{"formula": "cubic intermetallic MgRuNiAl", "sg": "F-43m", "xc": "HSE06", "frequency of the lowest Γ-point optical mode (negative values denote imaginary frequencies) [cm^-1]": 210.6}